Computed values

1. Na₃GdCl₆ in R3̄, rhombohedral: PBE density 2.60 g/cm^3, formation energy ΔE_cp relative to the most competing phases -3 meV/atom, cohesive energy 3.59 eV atom⁻¹
2. LiZnSbO₄ in C2/m, monoclinic: r²SCAN density 5.78 g/cm^3, formation energy ΔE_cp relative to the most competing phases 57 meV/atom, cohesive energy 4.16 eV atom⁻¹
3. HP₂O₂F₃ in P1̄, triclinic: r2SCAN+D4 density 2.28 g/cm^3, formation energy ΔE_cp relative to the most competing phases 75 meV/atom
4. ZrMn₆Sn₄P₂ in P6/mmm, hexagonal: r²SCAN density 6.79 g/cm^3, formation energy ΔE_cp relative to the most competing phases 208 meV/atom, cohesive energy 3.66 eV atom⁻¹, electronic DOS g(E_F) 0.44 per eV per atom
5. Pb₂TiO₃(CO₃) in R3̄, rhombohedral: r²SCAN density 6.20 g/cm^3, formation energy ΔE_cp relative to the most competing phases 72 meV/atom, cohesive energy 5.44 eV atom⁻¹
6. HfAuAl in F4̄3m, cubic: r2SCAN+rVV10 density 11.04 g/cm^3, formation energy ΔE_cp relative to the most competing phases 37 meV/atom, cohesive energy 5.32 eV atom⁻¹
7. Cd2B2O5 in P-1: r²SCAN density 5.14 g/cm^3, formation energy ΔE_cp relative to the most competing phases -3 meV/atom, cohesive energy 5.25 eV atom⁻¹
8. VAuAl in P6₃/mmc, hexagonal: r²SCAN density 9.66 g/cm^3, cohesive energy 4.29 eV atom⁻¹, electronic DOS g(E_F) 0.60 per eV per atom
9. Al4CrO5(OH)5 in P21/m: r2SCAN+rVV10 density 3.40 g/cm^3, formation energy ΔE_cp relative to the most competing phases 31 meV/atom, cohesive energy 5.35 eV atom⁻¹
10. CsCu₂Cl₃ in Cmcm, orthorhombic: r2SCAN+rVV10 density 4.15 g/cm^3, formation energy ΔE_cp relative to the most competing phases 23 meV/atom, cohesive energy 3.37 eV atom⁻¹
11. B1 titanium carbide, -0.8% (110) biaxial strain: PBEsol density 5.084 g/cm^3, average nearest-neighbor distance 2.129 Å, minimum first-shell distance around Ti 2.129 Å, longest Ti–X distance (X = first-shell neighbor) 2.143 Å, strain perpendicular to the (110) plane 0.471 %; vs lab value: unstrained TiC (face-centred cubic, Fm-3m): density = 4.93 g/cm³ (298 K)
12. SiCH₆ in R3, rhombohedral: r2SCAN+D4 density 0.85 g/cm^3, formation energy ΔE_cp relative to the most competing phases 39 meV/atom
13. ZnMn₃Te₄ in I4̄2m, tetragonal: r²SCAN density 5.00 g/cm^3, cohesive energy 3.10 eV atom⁻¹
14. RbAu in Pm-3m: r²SCAN density 6.82 g/cm^3, cohesive energy 2.39 eV atom⁻¹; vs lab value: density = 6.78 g/cm³ (CsCl type)
15. Mg₂BN₂Cl in C2/c, monoclinic: r²SCAN density 2.28 g/cm^3, formation energy ΔE_cp relative to the most competing phases 2 meV/atom, cohesive energy 4.80 eV atom⁻¹; vs lab value: Mg2BN2Cl (orthorhombic): density = 2.385 g/cm³ (powder, X-ray density)
16. TiGeO4 in I-4m2: r²SCAN density 4.62 g/cm^3, formation energy ΔE_cp relative to the most competing phases 56 meV/atom
17. YScMg₂ in Fm3̄m, cubic: r²SCAN density 2.98 g/cm^3, formation energy ΔE_cp relative to the most competing phases 12 meV/atom, cohesive energy 2.96 eV atom⁻¹, electronic DOS g(E_F) 1.12 per eV per atom
18. ZrVCoAl in F4̄3m, cubic: PBE density 6.20 g/cm^3, cohesive energy 5.27 eV atom⁻¹
19. monoclinic strontium metaniobate: r²SCAN density 5.14 g/cm^3, formation energy ΔE_cp relative to the most competing phases -32 meV/atom, cohesive energy 6.65 eV atom⁻¹; vs lab value: density = 5.11 g/cm³ (monoclinic, 298 K)
20. CsSrMn₂Sb₄ in P4mm, tetragonal: r²SCAN density 5.32 g/cm^3, formation energy ΔE_cp relative to the most competing phases 17 meV/atom, cohesive energy 2.97 eV atom⁻¹, electronic DOS g(E_F) 0.27 per eV per atom
21. dihafnium sulfide (Hf₂S) in P6₃/mmc, hexagonal: r²SCAN density 11.11 g/cm^3, formation energy ΔE_cp relative to the most competing phases -44 meV/atom, cohesive energy 6.40 eV atom⁻¹, electronic DOS g(E_F) 0.37 per eV per atom; vs lab value: density = 11 g/cm³ (x-ray)
22. RbCuS in P6₃/mmc, hexagonal: r2SCAN+rVV10 density 4.39 g/cm^3, cohesive energy 3.49 eV atom⁻¹
23. Fe₄CoNiAs₆ in P2₁/m, monoclinic: r²SCAN density 7.85 g/cm^3, formation energy ΔE_cp relative to the most competing phases 59 meV/atom, cohesive energy 3.90 eV atom⁻¹, electronic DOS g(E_F) 0.33 per eV per atom
24. Fe₄CoRhIr₂ in R3̄m, rhombohedral: r²SCAN density 12.19 g/cm^3, formation energy ΔE_cp relative to the most competing phases 25 meV/atom, cohesive energy 5.57 eV atom⁻¹, electronic DOS g(E_F) 0.79 per eV per atom
25. KCuZrSe₃ in Cmcm, orthorhombic: r2SCAN+rVV10 density 5.03 g/cm^3, cohesive energy 4.51 eV atom⁻¹
26. RbAsS₂ in R3̄m, rhombohedral: r²SCAN density 3.82 g/cm^3, formation energy ΔE_cp relative to the most competing phases 214 meV/atom, cohesive energy 2.95 eV atom⁻¹
27. spinel trinickel tetrasulfide: r²SCAN density 4.84 g/cm^3, formation energy ΔE_cp relative to the most competing phases -38 meV/atom, cohesive energy 4.17 eV atom⁻¹, electronic DOS g(E_F) 0.41 per eV per atom; vs lab value: density = 4.7 g/cm³
28. 3C-silicon carbide in F4̄3m, cubic, -2.4% [110] uniaxial strain: PBEsol density 3.277 g/cm^3, average nearest-neighbor distance 1.868 Å, minimum first-shell distance around C 1.868 Å, longest C–X distance (X = first-shell neighbor) 1.884 Å, average transverse strain 0.367 %; vs lab value: unstrained SiC (3C, F-43m): density = 3.211 g/cm³
29. 3R-zirconium dichloride in R3m, rhombohedral: r²SCAN density 3.98 g/cm^3, formation energy ΔE_cp relative to the most competing phases -80 meV/atom, cohesive energy 4.72 eV atom⁻¹
30. Ba₂Y₆Mg₇ in I4/mmm, tetragonal: r²SCAN density 3.45 g/cm^3, cohesive energy 2.80 eV atom⁻¹, electronic DOS g(E_F) 0.849 per eV per atom
31. Ta₆BeGe in Pm3̄, cubic: r²SCAN density 14.55 g/cm^3, formation energy ΔE_cp relative to the most competing phases 270 meV/atom, cohesive energy 6.93 eV atom⁻¹, electronic DOS g(E_F) 1.28 per eV per atom
32. YSbO₄ in P2/c, monoclinic: r²SCAN density 6.02 g/cm^3, formation energy ΔE_cp relative to the most competing phases 26 meV/atom, cohesive energy 5.61 eV atom⁻¹